## SrZrO3 [Pnma]
DFT (r2SCAN) results
mean static permittivity: 34.6
mean polar phonon: 73 meV
mean phonon: 37 meV
expt.: static permittivity = 30 (perovskite, ceramic)